Calculated properties

r2SCAN+rVV10 predicts that P2O3S2 (space group Pnn2) has a conventional cell volume (Z = 4) of 516.9 Å³ and a volume per atom of 18.46 Å³.